Within r²SCAN+U, hexavanadium tridecaoxide (Cm, No. 8) is found to have a bulk modulus K of 171 GPa. Within r²SCAN+U, V2FeO6 (C2/m, No. 12) is found to have an average iron spin moment with its induced spin polarisation included of 4 Bohr magnetons.